Computed values

crystal  functional  remark  W_sep [J m-2]
film of Pt(111) (Fm3̄m) on Ge₂Sb₂Te₅(0001) (P3̄m1)  r2SCAN+rVV10  this method failed a lab check: work of separation  1.62